DFT results

## Li3VS4 in P-43m, cubic
DD-r2SCANH results
calculated electronic band gap: 4.41 eV

## K2BeSnTe4 in I-42m, tetragonal, spin-unpolarized
r2SCAN meta-GGA results
calculated electronic band gap: 1.04 eV

## Cd2PI in P-42c, tetragonal
DD-r2SCANH with spin-orbit coupling results
calculated electronic band gap: 2.16 eV

## zinc-blende ZnS in F-43m, cubic
HSE06@PBE results
calculated electronic band gap: 3.40 eV
expt.: band gap 3.54 eV (β, 300 K)

## CaAuSb in F-43m, cubic
DFT (PBEsol) results
calculated electronic band gap: 0.00 eV

## NaSrCl3 in R-3, rhombohedral
DD-r2SCANH with spin-orbit coupling results
calculated electronic band gap: 8.83 eV

## TiPdSb in F-43m
DFT (PBE) results
calculated electronic band gap: 0.00 eV

## TlSe-type TlInSe2
HSE06 hybrid DFT results
calculated electronic band gap: 1.10 eV
expt.: band gap 1.21 eV (single crystal, indirect)

## Ba2InTaO6 in Fm-3m
r2SCANh results
calculated electronic band gap: 5.70 eV

## Y2MgAgPb2 in Immm, no spin
r2SCAN meta-GGA results
calculated electronic band gap: 0.00 eV

## perovskite-type LuRh3B
r2SCAN meta-GGA results
calculated electronic band gap: 0.00 eV

## Rb2IBr in R-3m
HSE06 hybrid DFT results
calculated electronic band gap: 4.88 eV

## Sr7Tl6Br2 in I4/mmm, tetragonal
r2SCAN+rVV10 results
calculated electronic band gap: 0.00 eV

## ZrSe2S in P2_1/m, monoclinic
HSE06+D3 results
calculated electronic band gap: 1.09 eV

## In2O3 in C2/m
HSE06@PBE results
calculated electronic band gap: 2.21 eV
expt.: In2O3 (cubic bixbyite, Ia-3): optical gap 3.75 eV

## Hf(CN2)2 in C2/c
HSE06 hybrid DFT results
calculated electronic band gap: 3.44 eV

## TiSe2, nanosheet, two monolayers in the same orientation, selenium above titanium
HSE06 hybrid DFT results
calculated electronic band gap: 1.06 eV

## Li5BiO5 in C2/m, monoclinic
HSE06 hybrid DFT results
calculated electronic band gap: 3.04 eV

## SiSbH in Cmc2_1, orthorhombic
HSE06+D3 results
calculated electronic band gap: 1.80 eV

## ordered ZnS0.5Te0.5 in P-4m2, tetragonal
SCAN results
calculated electronic band gap: 1.35 eV
expt.: ZnS0.5Te0.5 (alloy): band gap 2.36 eV

## BaFe2P2 in I4/mmm, tetragonal
DFT (PBE) results
calculated electronic band gap: 0.00 eV

## SrHgAs2O7 in P-1
HSE06 hybrid DFT results
calculated electronic band gap: 3.20 eV

## B3 BeSe
DFT-LDA results
calculated electronic band gap: 2.41 eV
expt.: band gap 4.2 eV

## ordered In0.25Al0.75P in P-4m2, tetragonal
GW (G₀W₀@PBEsol) results
calculated electronic band gap: 2.17 eV

## ZrCo2Si2 in I4/mmm, tetragonal
DFT (PBE) results
calculated electronic band gap: 0.00 eV

## BaRuSi in P4/nmm, tetragonal
DFT (PBE) results
calculated electronic band gap: 0.00 eV

## NdCuGa3 in I4mm, tetragonal
DFT (PBEsol) results
remark: 4f levels left out
calculated electronic band gap: 0.00 eV

## KMg4BiSb2 in R-3m, rhombohedral
r2SCAN+rVV10 results
calculated electronic band gap: 0.86 eV

## InGaO3 in P63/mmc
GW (G₀W₀@PBE) results
calculated electronic band gap: 2.48 eV
expt.: InGaO3 (β-Ga2O3 type, C2/m): band gap 3.3 eV (approximate)

## gamma1-Cu9Al4
r2SCAN meta-GGA results
calculated electronic band gap: 0.00 eV
expt.: Cu9Al4 (γ2, body-centred cubic): band gap 0 eV (metallic, no gap)

## Rb2NaVO4 in P2_1/m, monoclinic
HSE06 hybrid DFT results
calculated electronic band gap: 5.64 eV

## Br2O in I4_1/amd, tetragonal
HSE06 hybrid DFT results
calculated electronic band gap: 1.62 eV